Simulation summary

La2RuSe [R-3m] / SOGGA / volume: 26.2 Å³ per atom
La₀.₃₇₅Sc₀.₆₂₅VO₄ [I4₁/amd], random substitutional alloy / r²SCAN / mixing energy: 35.3 meV/atom / interaction parameter: 0.903 eV per shared site / density: 4.15 g/cm³ / volume above Vegard's law: 0.4 %